First-principles data

RhO(PO4) in No. 15 by r2SCAN => site moments (Rh) 0.50 μB
Ag3Pd3Se8 in R-3m by r2SCAN => plasma frequency 2.59 eV, rms Fermi velocity 2.93 ×10⁵ m/s, resistivity times mean free path 25.7 ×10⁻¹⁶ Ω m², lowest plasma frequency 2.54 eV, highest plasma frequency 2.68 eV, resistivity times mean free path along best axis 23.8 ×10⁻¹⁶ Ω m²
Rh4Zn2InGa in P4/mmm by r2SCAN => calculated band gap 0.00 eV
ZrRu2 in Fd-3m by r²SCAN + spin-orbit coupling => orbital moments (spins along [1 −1 −1], Zr) -0.002 μB, orbital moments (spins along [110], Zr) 0.000 μB
Ba2SrB2O6 in R-3m by PBEsol => calculated band gap 3.61 eV
C16H12FeN6S4 in No. 14 by r²SCAN+rVV10 => magnetisation 0.099 T, spin polarisation at Fermi level -80 %
C3H6Cl6Si3 in No. 2, external pressure of 2 GPa by HSE06+D3(BJ) => calculated smallest direct gap 6.636 eV, hole mass (harmonic mean over directions) 2.673 m_e
Ca4Fe9O17 in C2 by HSE06 => calculated band gap 0.00 eV
VCrRh in No. 129 by r2SCAN => net magnetic moment 0.00 μB/atom
CoPS in No. 31 by r²SCAN + spin-orbit coupling => r2SCAN gap with the coupling 0.36 eV; vs measured: CoPS (pyrite-type derivative, tetragonal): band gap = 0.4 eV (298 K)
Pd2InF8 in No. 12, uniaxial strain ∥ [010]: +1%, transverse dimensions constant by HISS => density of states within about 0.4 eV of the Fermi level 0.101 states/eV per atom, energy relative to the unstrained cell 0.715 meV/atom, uniaxial stress, positive in tension 1.658 GPa
LaAmCl4 in No. 15 by r²SCAN+rVV10 => hole mass (along c) 0.094 m_e, hole mass (normal to the bc plane) 5.6 m_e